r2SCAN run on orthorhombic Pt4HfScSi2 (space group Amm2) finished: elastic constant C44 = 86.5 GPa, elastic constant C55 = 71.0 GPa, elastic constant C66 = 96.0 GPa
r²SCAN+U run on CeB4O6(OH)2Cl (space group Cc) finished: elastic constant C44 = 26.9 GPa, elastic constant C55 = 25.1 GPa, elastic constant C66 = 76.9 GPa, elastic constant C15 = 4.2 GPa, elastic constant C25 = 0.5 GPa, elastic constant C35 = -2.6 GPa
r²SCAN+rVV10 run on triclinic C14H8Mn2MoN12 (space group P-1) finished: elastic constant C44 = 7.6 GPa, elastic constant C55 = 13.4 GPa, elastic constant C66 = 8.3 GPa, elastic constant C14 = -2.9 GPa, elastic constant C15 = -2.8 GPa, elastic constant C16 = 2.8 GPa
r2SCAN run on Ta5Nb (space group Cmmm) finished: elastic constant C44 = 56.1 GPa, elastic constant C55 = 66.6 GPa, elastic constant C66 = 63.9 GPa
r2SCAN run on rhombohedral Co12CaB6 (space group R-3m) finished: elastic constant C11 = 349 GPa, elastic constant C12 = 152 GPa, elastic constant C13 = 120 GPa, elastic constant C33 = 375 GPa, elastic constant C44 = 118 GPa, elastic constant C14 = -18.8 GPa
r2SCAN run on ZnSnP2O7 (space group P-1) finished: elastic constant C44 = 42.8 GPa, elastic constant C55 = 15.9 GPa, elastic constant C66 = 27.6 GPa, elastic constant C14 = -3.4 GPa, elastic constant C15 = -11.4 GPa, elastic constant C16 = -6.3 GPa
r²SCAN+rVV10 run on C15H12CdN4O4 (space group P-1) finished: elastic constant C11 = 28.1 GPa, elastic constant C12 = 12.5 GPa, elastic constant C13 = 22.4 GPa, elastic constant C22 = 35.1 GPa, elastic constant C23 = 12.3 GPa, elastic constant C33 = 60.7 GPa
r2SCAN run on triclinic TiBa4N4 (space group P-1) finished: elastic constant C45 = -1.1 GPa, elastic constant C46 = 0.3 GPa, elastic constant C56 = -1.2 GPa
r²SCAN+rVV10 run on monoclinic AlIn2AsSe3 (space group Cm) finished: elastic constant C46 = 5.7 GPa
r2SCAN run on tetragonal Zn7PdCa2 (space group P-4m2) finished: elastic constant C11 = 81.8 GPa, elastic constant C12 = 55.0 GPa, elastic constant C13 = 59.5 GPa, elastic constant C33 = 106 GPa, elastic constant C44 = 25.0 GPa, elastic constant C66 = 25.6 GPa
r²SCAN+rVV10 run on triclinic C12H10BiCl3N2 (space group P-1) finished: elastic constant C24 = -1.8 GPa, elastic constant C25 = -0.8 GPa, elastic constant C26 = 26.1 GPa, elastic constant C34 = 1.1 GPa, elastic constant C35 = -0.4 GPa, elastic constant C36 = -4.7 GPa
r2SCAN run on orthorhombic Al2AuSc (space group Cmcm) finished: elastic constant C44 = 54.2 GPa, elastic constant C55 = 89.2 GPa, elastic constant C66 = 59.2 GPa
r²SCAN+rVV10 run on GeO (space group Pca21) finished: elastic constant C44 = 15.2 GPa, elastic constant C55 = 42.1 GPa, elastic constant C66 = 7.4 GPa
r2SCAN run on BaSrCu2O4 (space group P4/mmm) finished: elastic constant C11 = 237 GPa, elastic constant C12 = 114 GPa, elastic constant C13 = 53.2 GPa, elastic constant C33 = 180 GPa, elastic constant C44 = 54.7 GPa, elastic constant C66 = 100 GPa
r2SCAN run on orthorhombic Zn4Sr3Si4 (space group Immm) finished: elastic constant C11 = 145 GPa, elastic constant C12 = 28.0 GPa, elastic constant C13 = 33.8 GPa, elastic constant C22 = 93.7 GPa, elastic constant C23 = 32.4 GPa, elastic constant C33 = 143 GPa
r²SCAN+rVV10 run on monoclinic TeSe2 (space group C2/m) finished: elastic constant C11 = 22.8 GPa, elastic constant C12 = 10.9 GPa, elastic constant C13 = 12.7 GPa, elastic constant C22 = 72.3 GPa, elastic constant C23 = 22.6 GPa, elastic constant C33 = 40.6 GPa
r2SCAN run on tetragonal Al4RhMg2Ge2 (space group I4/mmm) finished: elastic constant C11 = 153 GPa, elastic constant C12 = 48.7 GPa, elastic constant C13 = 61.0 GPa, elastic constant C33 = 134 GPa, elastic constant C44 = 51.8 GPa, elastic constant C66 = 35.5 GPa
r2SCAN run on cubic MgSi23 (space group Pm-3n) finished: elastic constant C11 = 142 GPa, elastic constant C12 = 50.2 GPa, elastic constant C44 = 52.4 GPa
r2SCAN run on CuAu3Zn2 (space group Cmmm) finished: elastic constant C11 = 203 GPa, elastic constant C12 = 84.1 GPa, elastic constant C13 = 144 GPa, elastic constant C22 = 203 GPa, elastic constant C23 = 142 GPa, elastic constant C33 = 145 GPa
r²SCAN+U run on monoclinic Mn2CaO6 (space group C2/m) finished: elastic constant C44 = 50.4 GPa, elastic constant C55 = 48.2 GPa, elastic constant C66 = 78.0 GPa, elastic constant C15 = -30.1 GPa, elastic constant C25 = 5.4 GPa, elastic constant C35 = -1.6 GPa
r2SCAN run on orthorhombic AlTiGe (space group Cmcm) finished: elastic constant C44 = 65.0 GPa, elastic constant C55 = 128 GPa, elastic constant C66 = 100 GPa
r2SCAN run on K2Cu3As4O12 (space group C2/m) finished: elastic constant C44 = 28.1 GPa, elastic constant C55 = 14.7 GPa, elastic constant C66 = 33.7 GPa, elastic constant C15 = -1.8 GPa, elastic constant C25 = 4.3 GPa, elastic constant C35 = 5.4 GPa
r2SCAN run on orthorhombic SnAg3 (space group Imm2) finished: elastic constant C44 = 26.6 GPa, elastic constant C55 = 22.4 GPa, elastic constant C66 = 27.4 GPa
r2SCAN run on orthorhombic InPt3Mg2Ca3 (space group Amm2) finished: elastic constant C11 = 99.5 GPa, elastic constant C12 = 57.4 GPa, elastic constant C13 = 62.2 GPa, elastic constant C22 = 107 GPa, elastic constant C23 = 48.3 GPa, elastic constant C33 = 111 GPa